| Compound | Space group | Theory | Remark | Result |
|---|---|---|---|---|
| SrCd₂Bi₂ | P-3m1 | r²SCAN | - | unit cell volume 163.7 Å³; number of atoms in the cell 5 |
| WCu₅ | R32 | EAM (force field) | - | unit cell volume (hexagonal axes) 226.3 Å³; number of formula units Z 3 |
| KMgAlP₂ | Cmme | LAK | - | unit cell volume 478.0 Å³; number of atoms in the cell 20; volume per atom 23.90 Å³ |
| Ni11P4 | P1 | r²SCAN | - | unit cell volume (Z = 1) 167.1 Å³; volume per atom 11.14 Å³ |
| BiSb3Se2Te4 | Cm | r2SCAN+D3(BJ) | - | unit cell volume (Z = 2) 627.8 Å³; volume per atom 31.39 Å³ |
| ordered Sn₀.₅Ge₀.₅Se | P4/mmm | PBEsol | - | unit cell volume 96.20 Å³; number of atoms in the cell 4; volume per atom 24.05 Å³ |
| PbSb2Te4 | P-3m1 | r2SCAN+rVV10 | - | unit cell volume 248.3 Å³; number of atoms in the cell 7; volume per atom 35.47 Å³ |
| Co4GeSi3 | R3 | GFN1-xTB (tight binding) | - | unit cell volume (hexagonal axes, 24 atoms) 278.3 Å³ |
| V6RuCo | Pm-3 | HSE06 | - | unit cell volume (8 atoms) 101.0 Å³ |
| KCrSe | P4/nmm | r²SCAN | - | unit cell volume 148.4 Å³; number of atoms in the cell 6 |
| Ac₂CrMoO₆ | P2₁/c | r2SCAN+U | - | unit cell volume (Z = 2) 263.4 Å³ |
| Cs₂LuScTe₄ | R-3m | r²SCAN | - | unit cell volume (hexagonal axes, 24 atoms) 895.9 Å³; volume per atom 37.33 Å³ |
| Mg₆O₅S | P2/m | MACE-MPA-0 (machine-learned potential) | - | unit cell volume 130.7 Å³; number of formula units Z 1; volume per atom 10.89 Å³ |
| Mg4PtAu3 | P4/mmm | r²SCAN | - | unit cell volume (8 atoms) 135.8 Å³ |
| Fe₂CoAs₂P₄ | P2₁/c | r²SCAN | - | unit cell volume (36 atoms) 484.9 Å³; volume per atom 13.47 Å³ |
| BaLaZr₂O₆ | P4/mmm | r²SCAN | - | unit cell volume 145.8 Å³; number of formula units Z 1 |
| KPdO₆Br | P312 | PBEsol | - | unit cell volume (Z = 1) 130.3 Å³; volume per atom 14.48 Å³ |
| SnPtS4 | P2/m | LDA | doubtful: it relaxed to a cell whose proportions differ from the given one's by over 8% | unit cell volume (6 atoms) 116.1 Å³ |
| ilmenite FeTiO₃ | R-3 | PET-OMATPES (a learned potential that was trained on r2SCAN), at its own relaxed structure and not DFT's | - | unit cell volume (hexagonal axes, Z = 6) 308.1 Å³ |
| In | Im-3m | AM05 | - | unit cell volume (2 atoms) 51.66 Å³ |
| SrTiO₃ | Amm2 | MACE-MPA-0 (machine-learned potential) | - | unit cell volume (Z = 2) 123.7 Å³ |
| Re₂SSe₃ | P-1 | rVV10 | - | unit cell volume 252.4 Å³; number of formula units Z 2; volume per atom 21.03 Å³ |
| Ca₃N₂ | R-3c | PBEsol | - | unit cell volume (hexagonal axes, 30 atoms) 534.1 Å³ |
| LiCuCrF₆ | C2 | r2SCAN+U | - | unit cell volume 188.6 Å³; number of atoms in the cell 18; volume per atom 10.48 Å³ |
| Sc6VTe2 | P-62m | LDA | - | unit cell volume (Z = 1) 189.7 Å³ |
| Al₂Ga₂PAs₂Sb | Cm | MACE-MPA-0 (machine-learned potential) | - | unit cell volume 387.3 Å³; number of formula units Z 2 |
| SiSn | R-3m | GFN1-xTB (tight binding) | - | unit cell volume (hexagonal axes) 317.8 Å³; number of formula units Z 6; volume per atom 26.48 Å³ |
| MgPd₃Co₂ | P-3m1 | PBEsol | - | unit cell volume 81.42 Å³; number of atoms in the cell 6; volume per atom 13.57 Å³ |
| 1T-SnSSe | - | PBE+D3(BJ) | doubtful | unit cell volume (Z = 1) 72.09 Å³ |
| BaCa₂Au₂ | I4/mmm | PBEsol | - | unit cell volume (10 atoms) 299.5 Å³ |
| Sr₇Tc₉O₂₇ | P-31m | r²SCAN | - | unit cell volume 538.4 Å³; number of atoms in the cell 43; volume per atom 12.52 Å³ |
| CdAl2O4 | I-4 | r²SCAN | - | unit cell volume (14 atoms) 186.5 Å³ |